Calculated properties

r2SCAN with HSE06 band edges gives a Ru atom occupying a Ga lattice site (Ru<sub>Ga</sub>) in zinc-blende GaAs (F-43m, no. 216) an unpaired-electron count n<sub>unp</sub> at a net charge of +1 of 0.00, an unpaired-electron count n<sub>unp</sub> at a net charge of 0 of 1 and an unpaired-electron count n<sub>unp</sub> at a net charge of -1 of 0.00.
r2SCAN with HSE06 band edges predicts that Lu vacancy in scheelite-type LuVO4 (I41/a) (remark: further charges may be stable) has an unpaired-electron count n<sub>unp</sub> at a net charge of +2 of 1, an unpaired-electron count n<sub>unp</sub> at a net charge of +1 of 0.00, an unpaired-electron count n<sub>unp</sub> at a net charge of -1 of 0.00 and an unpaired-electron count n<sub>unp</sub> at a net charge of -3 of 0.00.
r2SCAN with HSE06 band edges predicts that interstitial Li in celestine (SrSO4) (Pnma) (remark: further charges may be stable) has an unpaired-electron count n<sub>unp</sub> at a net charge of +1 of 0.00 and an unpaired-electron count n<sub>unp</sub> at a net charge of 0 of 1.
r2SCAN with HSE06 band edges predicts that Sr vacancy in SrMgB2O5 (P21/c) (remark: further charges may be stable) has an unpaired-electron count n<sub>unp</sub> at a net charge of -1 of 1 and an unpaired-electron count n<sub>unp</sub> at a net charge of -2 of 0.00.
r2SCAN with HSE06 band edges predicts that a vacant Na site (Va<sub>Na</sub>) in β-NaGaO<sub>2</sub> (remark: further charges may be stable) has an unpaired-electron count n<sub>unp</sub> at a net charge of 0 of 1 and an unpaired-electron count n<sub>unp</sub> at a net charge of -1 of 0.00.
r2SCAN with HSE06 band edges predicts that a H atom occupying a Ge lattice site (H<sub>Ge</sub>) in zinc-blende Ge<sub>0.5</sub>Si<sub>0.5</sub> has an unpaired-electron count n<sub>unp</sub> at a net charge of +1 of 0.00, an unpaired-electron count n<sub>unp</sub> at a net charge of 0 of 1, an unpaired-electron count n<sub>unp</sub> at a net charge of -1 of 0.00 and an unpaired-electron count n<sub>unp</sub> at a net charge of -3 of 0.00.
r2SCAN+rVV10 with HSE06 band edges gives Se on Cd's site in Cd2SeS (P-4m2) (remark: further charges may be stable) an unpaired-electron count n<sub>unp</sub> at a net charge of +2 of 0.00, an unpaired-electron count n<sub>unp</sub> at a net charge of +1 of 1 and an unpaired-electron count n<sub>unp</sub> at a net charge of 0 of 0.00.
r2SCAN with HSE06 band edges predicts that Mn on Ga's site in ZnInGaO4 (R3m) (remark: further charges may be stable) has an unpaired-electron count n<sub>unp</sub> at a net charge of +2 of 2, an unpaired-electron count n<sub>unp</sub> at a net charge of +1 of 3 and an unpaired-electron count n<sub>unp</sub> at a net charge of 0 of 4.
r2SCAN+rVV10 with HSE06 band edges gives a Mn atom occupying an In lattice site (Mn<sub>In</sub>) in tetragonal Ag1 As1 In2 S2 (I-4m2, no. 119) an unpaired-electron count n<sub>unp</sub> at a net charge of 0 of 4 and an unpaired-electron count n<sub>unp</sub> at a net charge of -1 of 5.
r2SCAN with HSE06 band edges predicts that N on O's site in Li3SbO4 (P2/c) (site 4g at 0.28 0.4 0.51) has an unpaired-electron count n<sub>unp</sub> at a net charge of +1 of 2, an unpaired-electron count n<sub>unp</sub> at a net charge of 0 of 1 and an unpaired-electron count n<sub>unp</sub> at a net charge of -1 of 0.00.
r2SCAN+rVV10 with HSE06 band edges predicts that As on Se's site in CsAsSe2 (Pbca) (site 8c at 0.02 0.63 0.72) has an unpaired-electron count n<sub>unp</sub> at a net charge of +1 of 0.00, an unpaired-electron count n<sub>unp</sub> at a net charge of 0 of 1 and an unpaired-electron count n<sub>unp</sub> at a net charge of -1 of 0.00.
r2SCAN with HSE06 band edges gives a vanadium atom occupying a Cu lattice site in monoclinic Be1 Cu1 Ga1 Se3 (Cm, no. 8) (remark: further charges may be stable) an unpaired-electron count n<sub>unp</sub> at a net charge of +2 of 2, an unpaired-electron count n<sub>unp</sub> at a net charge of +1 of 3, an unpaired-electron count n<sub>unp</sub> at a net charge of 0 of 4 and an unpaired-electron count n<sub>unp</sub> at a net charge of -2 of 4.
r2SCAN+rVV10 with HSE06 band edges predicts that N on Se's site in Mg2CdSe3 (Cc) (site 4a at 0.37 0.26 0.63) has an unpaired-electron count n<sub>unp</sub> at a net charge of +2 of 1, an unpaired-electron count n<sub>unp</sub> at a net charge of +1 of 0.00, an unpaired-electron count n<sub>unp</sub> at a net charge of 0 of 1 and an unpaired-electron count n<sub>unp</sub> at a net charge of -1 of 0.00.
r2SCAN with HSE06 band edges gives an O self-interstitial (O<sub>i</sub>) in hexagonal O9 Sc2 Se3 (P6<sub>3</sub>/m, no. 176) an unpaired-electron count n<sub>unp</sub> at a net charge of +2 of 2, an unpaired-electron count n<sub>unp</sub> at a net charge of 0 of 0.00 and an unpaired-electron count n<sub>unp</sub> at a net charge of -2 of 0.00.
r2SCAN with HSE06 band edges gives a N atom occupying an O lattice site (N<sub>O</sub>) in cubic Ca1 In2 O4 (Fd-3m, no. 227) an unpaired-electron count n<sub>unp</sub> at a net charge of +1 of 2, an unpaired-electron count n<sub>unp</sub> at a net charge of 0 of 1 and an unpaired-electron count n<sub>unp</sub> at a net charge of -1 of 0.00.
r2SCAN+rVV10 with HSE06 band edges predicts that Ag on Ga's site in Ag2GaAlTe4 (I-4) (remark: further charges may be stable) has an unpaired-electron count n<sub>unp</sub> at a net charge of -1 of 1 and an unpaired-electron count n<sub>unp</sub> at a net charge of -2 of 0.00.
r2SCAN with HSE06 band edges predicts that a N antisite on the Ge site (N<sub>Ge</sub>) in tetragonal Ge1 Mg1 N2 (I-42d, no. 122) has an unpaired-electron count n<sub>unp</sub> at a net charge of +1 of 0.00, an unpaired-electron count n<sub>unp</sub> at a net charge of 0 of 1 and an unpaired-electron count n<sub>unp</sub> at a net charge of -1 of 0.00.
r2SCAN with HSE06 band edges gives a S self-interstitial (S<sub>i</sub>) in orthorhombic Ag1 Cu2 P1 S4 (Pmn2<sub>1</sub>, no. 31) an unpaired-electron count n<sub>unp</sub> at a net charge of +1 of 1, an unpaired-electron count n<sub>unp</sub> at a net charge of 0 of 0.00 and an unpaired-electron count n<sub>unp</sub> at a net charge of -2 of 0.00.
r2SCAN+rVV10 with HSE06 band edges gives a H interstitial defect (H<sub>i</sub>) in orthorhombic Be2 Cl6 Te7 (Pnnm, no. 58) an unpaired-electron count n<sub>unp</sub> at a net charge of +1 of 0.00, an unpaired-electron count n<sub>unp</sub> at a net charge of 0 of 1 and an unpaired-electron count n<sub>unp</sub> at a net charge of -1 of 0.00.
r2SCAN with HSE06 band edges gives interstitial O in Sr3P6O6N8 (P-3) an unpaired-electron count n<sub>unp</sub> at a net charge of +2 of 0.00, an unpaired-electron count n<sub>unp</sub> at a net charge of +1 of 1, an unpaired-electron count n<sub>unp</sub> at a net charge of -1 of 1 and an unpaired-electron count n<sub>unp</sub> at a net charge of -2 of 0.00.
r2SCAN with HSE06 band edges predicts that Zn vacancy in Ba3ZnON2 (P4/mmm) has an unpaired-electron count n<sub>unp</sub> at a net charge of +3 of 1 and an unpaired-electron count n<sub>unp</sub> at a net charge of +2 of 2.
r2SCAN with HSE06 band edges gives a F atom occupying an O lattice site (F<sub>O</sub>) in monoclinic O9 Ta2 Te2 (P2<sub>1</sub>/c, no. 14) (Wyckoff 4e, x = 0.28, y = 0.07, z = 0.91) (remark: further charges may be stable) an unpaired-electron count n<sub>unp</sub> at a net charge of +1 of 0.00, an unpaired-electron count n<sub>unp</sub> at a net charge of 0 of 1 and an unpaired-electron count n<sub>unp</sub> at a net charge of -1 of 0.00.
r2SCAN with HSE06 band edges predicts that a Mo atom occupying a Ta lattice site (Mo<sub>Ta</sub>) in trigonal Ba5 O15 Ta4 (P-3m1, no. 164) (2c site (0, 0, 0.31)) has an unpaired-electron count n<sub>unp</sub> at a net charge of +1 of 0.00, an unpaired-electron count n<sub>unp</sub> at a net charge of 0 of 1 and an unpaired-electron count n<sub>unp</sub> at a net charge of -1 of 2.
r2SCAN with HSE06 band edges gives a Ca self-interstitial (Ca<sub>i</sub>) in rhombohedral C1 Ca1 N2 (R-3m, no. 166) (remark: further charges may be stable) an unpaired-electron count n<sub>unp</sub> at a net charge of +2 of 0.00, an unpaired-electron count n<sub>unp</sub> at a net charge of +1 of 1 and an unpaired-electron count n<sub>unp</sub> at a net charge of 0 of 0.00.